{"compound": "CoPt3O6", "space_group": "Cmmm", "system": "at 600 K", "method": "r²SCAN+U", "cubic anharmonic force as a percentage of the harmonic force at classical thermal displacements": 16, "100 × τ_4ph⁻¹/τ_total⁻¹ for heat-carrying modes": 13, "percentage contribution of tunneling to thermal conductivity": 2}
{"compound": "tetragonal YMg₂Sn₂", "space_group": "P4/mmm", "method": "r²SCAN", "first-neighbor distance r(Sn–Sn) [Å]": 2.76, "nearest-neighbour Mg–Sn distance [Å]": 2.90, "nearest-neighbour Y–Sn distance [Å]": 3.40}
{"compound": "Ag2CdGeSe3Te", "space_group": "Cm", "method": "HSE", "theoretical energy gap [eV]": 0.7}
{"compound": "rhombohedral CoAlO₃", "space_group": "R-3", "method": "r²SCAN+U+rVV10", "total magnetic moment per atom [μB/atom]": 0.0}
{"compound": "orthorhombic WPdPt₄", "space_group": "Pmmm", "method": "r²SCAN", "L* value": 86, "CIELAB a*": 0.00, "CIELAB b*": 1, "C* (CIELAB color)": 1}
{"compound": "monoclinic BaCrSe₂F", "space_group": "P2₁/m", "method": "r²SCAN", "electron effective mass along the b axis [m_e]": 0.45, "electron effective mass m_e* along the c direction [m_e]": 1.2, "electron effective mass perpendicular to the bc plane [m_e]": 13}
{"compound": "rhombohedral Sr₂PdSe", "space_group": "R-3m", "method": "r²SCAN", "total magnetic moment per atom [μB/atom]": 0.0}
{"compound": "La6WO12", "space_group": "R-3", "method": "r²SCAN", "clamped-ion dielectric permittivity ε(∞)": 4.38, "ionic part of the relative permittivity": 21.8, "refractive index": 2.09, "birefringence": 0.060, "normal-incidence reflectance below the band gap": 0.125, "electronic dipole polarizability [Å³ per formula unit]": 38.5}
{"compound": "BaCo2Cl6", "space_group": "C2/c", "method": "r²SCAN+U+rVV10", "total magnetic moment per atom [μB/atom]": 0.0}
{"compound": "cubic ZrAuAl", "space_group": "F-43m", "method": "HSE", "theoretical direct gap E_g^dir [eV]": 0.86}
{"compound": "orthorhombic Ca₄Al₃Sn", "space_group": "Pmm2", "method": "r²SCAN", "ε_2^inter(0.5 eV)": 17, "ε_2^inter(0.75 eV)": 14, "ε_2^inter(1 eV)": 21, "ε_2^inter(1.25 eV)": 24, "ε_2^inter(1.5 eV)": 16, "ε_2^inter(2 eV)": 16}
{"compound": "ScInZnSe3", "space_group": "Cmcm", "system": "neutral In vacancy, 36-atom cell", "method": "r²SCAN", "average outward displacement of the defect's nearest neighbors [Å]": 0.018, "max. displacement of host atoms [Å]": 0.261}
{"compound": "amorphous La56Al44 oxynitride with 30% N", "method": "r²SCAN+rVV10", "remark": "a learned potential made the glass; this method failed its lab check; its conductivities tend to be low", "κ_AF at 100 K [W/(m·K)]": 0.383, "κ_AF at 150 K [W/(m·K)]": 0.527, "κ_AF at 200 K [W/(m·K)]": 0.629, "κ_AF at 250 K [W/(m·K)]": 0.701, "κ_AF at 400 K [W/(m·K)]": 0.812, "κ_AF at 500 K [W/(m·K)]": 0.845}
{"compound": "ZrMo2O8", "space_group": "C2/m", "method": "HLE17", "theoretical energy gap [eV]": 3.0}
{"compound": "Ni5Zn4Ga", "space_group": "P4/mmm", "method": "r²SCAN", "partial DOS of Ni 3d states at E_F per eV and Ni atom": 0.46, "partial DOS of Zn 3d states at E_F per eV and Zn atom": 0.010, "partial DOS of Ga 4s states at E_F per eV and Ga atom": 0.038, "partial DOS of Ga 4p states at E_F per eV and Ga atom": 0.31}
{"compound": "tetragonal KLiMnS₂", "space_group": "I-4m2", "method": "r²SCAN", "potassium 3p occupation number per atom": 6.0, "normalized first moment of the occupied K 3p projected density of states about the VBM [eV]": -13.93, "manganese 3d occupation number per atom": 5.4, "normalized first moment of the occupied Mn 3d projected density of states about the VBM [eV]": -2.43, "sulfur 3p occupation number per atom": 5.2, "normalized first moment of the occupied S 3p projected density of states about the VBM [eV]": -2.52}
{"compound": "orthorhombic Mg₅CBi₂", "space_group": "Cmc2₁", "method": "r²SCAN+rVV10", "D_calc [g cm⁻³]": 5.22, "energy above the lowest-energy combination of other phases [meV/atom]": 67, "energy of cohesion [eV per atom]": 2.86}
{"compound": "Al₃Sc(111)/HfO₂(210) (polar orthorhombic hafnia type) stack", "method": "r²SCAN+rVV10", "remark": "this method failed its lab check", "work of separation (WoS) [J/m²]": 1.40, "interfacial work of adhesion (bounded above by 2γ of the metal) [J/m²]": 1.40, "Young contact angle θ_Y [degrees]": 94}
{"compound": "tetragonal gallium(III) sulfide", "space_group": "I4₁md", "system": "valence-band holes", "method": "r²SCAN+SOC", "maximum PF/τ at 300 K [×10¹⁰ W/(m K² s)]": 14, "maximum PF/τ at 600 K [×10¹⁰ W/(m K² s)]": 33, "maximum PF/τ at 900 K [×10¹⁰ W/(m K² s)]": 43}
{"compound": "monoclinic lanthanum diselenide", "space_group": "P2₁/c", "system": "Br_Se, 4e (0.13, 0.74, 0.13), under optimal growth conditions for forming this defect", "method": "r²SCAN+rVV10 with HSE06 band edges", "remark": "further charges may be stable", "formation energy (charge +1, Fermi level at VBM) [eV]": 0.29, "formation energy (charge 0, Fermi level at VBM) [eV]": 0.96}
{"compound": "tetragonal Rb₄IrO₄", "space_group": "I4/m", "method": "r²SCAN", "unsigned on-site spin magnetic moment (Ir, w/ SOC) [μB]": 1.12, "unsigned on-site spin magnetic moment (O, w/ SOC) [μB]": 0.27}
{"compound": "Ge5SSe2Te2", "space_group": "I4mm", "method": "GGA-PBEsol", "lowest zone-center optical phonon frequency (negative if imaginary) [cm⁻¹]": -103.0}
{"compound": "hexagonal Be₅Ti", "space_group": "P6/mmm", "method": "GGA-PBEsol", "cell volume per atom [Å³ per atom]": 9}
{"compound": "C2/m Ni3Sn4(100) on Cmcm Ta3N5(001)", "method": "r²SCAN+rVV10", "remark": "this method failed a lab check: work of separation", "work of interfacial separation [J/m²]": 2.26}